hexagonal CsTaS<sub>3</sub> (P6<sub>3</sub>mc) | DFT (r2SCAN) | unit-cell volume: 287.6 Å³ | number of formula units Z: 2